DFT results

formula  symmetry  functional  total magnetic moment [μB/formula unit]
Hf2Zr3Ge3  P63/mcm  r2SCAN  0.00
NiCo5S8  F-43m  r2SCAN  1.00